DFT results

According to r2SCAN+rVV10 with HSE06 band edges, an AlInAs2(001) (P-4m2) [zincblende (100)]/InP(100) (F-43m) junction, coincidence cell 2 (remark: not checked against measurements) has a VBO (AlInAs2 − InP) of 0.23 eV and a CBO (AlInAs2 − InP) of 0.24 eV. At the r2SCAN+rVV10 with HSE06 band edges level, a ZnSiAs2(100) (I-42d)/Si3Ge(110) (P-4m2) [diamond structure (100)] junction, coincidence cell 3 (remark: not checked against measurements) shows a VBO (ZnSiAs2 − Si3Ge) of 0.05 eV and a CBO (ZnSiAs2 − Si3Ge) of 0.92 eV. According to r2SCAN+rVV10 with HSE06 band edges, Pm-3m Na3OCl(100) on P-3m1 CaMg2N2(0001) has a VBO (Na3OCl − CaMg2N2) of -2.15 eV and a CBO (Na3OCl − CaMg2N2) of -1.80 eV. According to HSE06 hybrid DFT, a CdZnTe2(001) (P-4m2) [zincblende (100)]/CdSnAs2(100) (I-42d) junction, coincidence cell 3 (remark: not checked against measurements) has a VBO (CdZnTe2 − CdSnAs2) of 0.09 eV and a CBO (CdZnTe2 − CdSnAs2) of 1.43 eV. At the r2SCAN+rVV10 with HSE06 band edges level, a Ta3N5(110) (Cmcm)/BiGaO3(001) (Pcca) junction shows a VBO (Ta3N5 − BiGaO3) of 0.69 eV and a CBO (Ta3N5 − BiGaO3) of -0.02 eV. At the r2SCAN+rVV10 with HSE06 band edges level, an InSe(0001) (R3m)/PbO(100) (Pbcm) junction shows a VBO (InSe − PbO) of -0.05 eV and a CBO (InSe − PbO) of -1.82 eV. At the r2SCAN+rVV10 with HSE06 band edges level, a GeO2(10-10) (P3121)/InGaO3(0001) (P63/mmc) junction shows a VBO (GeO2 − InGaO3) of 0.0269 eV and a CBO (GeO2 − InGaO3) of 2.16 eV. According to r2SCAN+rVV10 with HSE06 band edges, Fd-3m Si(100) on R-3m KHoS2(10-11) (remark: 4f levels left out) has a VBO (Si − KHoS2) of 1.91 eV and a CBO (Si − KHoS2) of -0.152 eV. According to r2SCAN+rVV10 with HSE06 band edges, a SnS2(0001) (P-3m1)/GaN(0001)A (P63mc) junction has a VBO (SnS2 − GaN) of 0.66 eV and a CBO (SnS2 − GaN) of -0.25 eV. At the r2SCAN+rVV10 with HSE06 band edges level, a ZnSnAs2(100) (I-42d)/BaTe3(001) (P-421m) junction shows a VBO (ZnSnAs2 − BaTe3) of 0.56 eV and a CBO (ZnSnAs2 − BaTe3) of -0.18 eV. According to r2SCAN+rVV10 with HSE06 band edges, a CdSe(110) (F-43m)/KPrTe2(10-11) (R-3m) junction (remark: 4f levels left out) has a VBO (CdSe − KPrTe2) of -0.67 eV and a CBO (CdSe − KPrTe2) of -0.88 eV. At the r2SCAN+rVV10 with HSE06 band edges level, a PbTiO3(100) (P4mm)/Xe(111) (Fm-3m) junction shows a VBO (PbTiO3 − Xe) of 2.20 eV and a CBO (PbTiO3 − Xe) of -1.91 eV.